| Compound | Symmetry | Functional | Result |
|---|---|---|---|
| Na8Ba2Bi3Sb | Pm | DFT (PBEsol) | unit cell volume (Z = 1) 445.6 Å³; volume per atom 31.83 Å³ |
| GaScN2 | No. 123 | DFT (PBE) | unit cell volume (4 atoms) 43.10 Å³; volume per atom 10.78 Å³ |
| La5Ni2As | No. 14 | DFT (r2SCAN) | volume of the conventional unit cell (Z = 4) 872.0 Å³ |
| SrZnSiS4 | Ama2 | hybrid DFT (HSE06) | conventional cell volume 651.8 Å³; number of formula units Z 4 |
| Mg3CdS4 | No. 215 | DFT (r2SCAN) | unit cell volume 185.8 Å³; number of atoms in the cell 8 |
| B2 AlRu | Pm-3m | DFT (PBE) | cell volume V (2 atoms) 27.07 Å³; volume per atom 13.54 Å³ |
| Y4PSe3 | No. 65 | DFT (r2SCAN) | conventional cell volume (16 atoms) 380.0 Å³ |
| Sr8YV3O16 | P4/m | r2SCAN+U | unit-cell volume 392.6 Å³; number of atoms in the cell 28 |